crystal & symmetry & method & refractive index at long wavelengths & electronic permittivity & refractive index at 589 nm & birefringence at long wavelengths & birefringence at 589 nm & Abbe number \\
\hline
thallium bismuth manganese fluoride (TlBiMnF6) & P-31c & r²SCAN+U shifted to the HSE06 gap & 1.64 & 2.69 & 1.67 & 0.039 & 0.041 & 32 \\